Simulation summary

zinc-blende GaSb, sulfur hopping between interstitial positions, q=0 / RPA+ on r2SCAN's orbitals (remark: The final single points moved r2SCAN's barrier by -0.23 eV, so it depends on the k-points, or on which electronic state a run finds) / migration barrier (in all three dimensions): 0.81 eV